Computed values

Task: estimate the DFT-r2SCAN result for Y2Pt6ZnB [R-3m].
Answer: bulk resistivity times mean free path along the axis where the product is largest 22.4 ×10⁻¹⁶ Ω m²

Q: What does DFT-PBEsol give for rhombohedral NaScSeTe [R3m]?
A: The mean atomic volume is 25.1 Å3/atom.

Task: estimate the DFT-r2SCAN result for Nb2BSb [P63/mmc].
Answer: Sb 5p orbital occupancy per atom 3.3 and occupied Sb 5p band center relative to the Fermi level -3.58 eV

Task: estimate the DFT-HSE06 result for a nearest-neighbor B_Si–B_Si pair in β-SiC.
Answer: binding energy E_b (Fermi level at the valence band maximum, positive = bound) 0.90 eV, binding energy E_b (Fermi level in the middle of the gap, positive = bound) -0.46 eV, binding energy E_b (Fermi level at the conduction band minimum, positive = bound) -0.54 eV and binding energy E_b (neutral pair from neutral constituents, positive = bound) 0.90 eV

Q: What does DFT-r2SCAN give for monoclinic SrMg11Rh [C2/m]?
A: The elastic modulus c46 is 0.5 GPa.

Task: estimate the DFT-r2SCAN result for trigonal Sr3Cu2Zn2As4 [P-3m1].
Answer: B/G 1.49, v_l 4.64 km/s, transverse sound velocity 2.76 km/s, average sound velocity 3.05 km/s, Debye temperature (Θ_D) 323 K and minimum lattice thermal conductivity κ_min 0.71 W/m-K

Task: estimate the DFT-r2SCAN result for trigonal K4TiSiF12 [P-3m1].
Answer: density ρ 3.07 g/cm3, decomposition energy ΔE_d (compound minus competing phases) 3 meV/atom and cohesive energy (E_coh) 4.77 eV/atom

Task: estimate the r2SCAN+rVV10 with HSE06 band edges result for the cubic GaAs(110)/tetragonal Bi2OS2(001) heterointerface, lattice match 2.
Answer: ΔE_v (GaAs relative to Bi2OS2) 0.527 eV and ΔE_c (GaAs relative to Bi2OS2) 0.893 eV